CaO (calcium oxide) (P6_3/mmc), at a temperature of 300 K / r²SCAN / phonon thermal conductivity in the a direction inside one 100 nm grain 16 W/m-K / grain-interior phonon thermal conductivity parallel to b at 100 nm grain size 16 W/m-K / intragrain lattice thermal conductivity along c for a grain size of 100 nm 35 W/m-K
ordered CaTe0.2Se0.8 (I4/m), at a temperature of 300 K / r²SCAN+rVV10 / phonon thermal conductivity in the a direction inside one 100 nm grain 4.5 W/m-K / grain-interior phonon thermal conductivity parallel to b at 100 nm grain size 4.5 W/m-K / intragrain lattice thermal conductivity along c for a grain size of 100 nm 5.7 W/m-K